Simulation summary

[DFT (PBEsol)] Ti12Cu3Ni [I4/mmm]: cell volume (Z = 2) = 483.5 Å³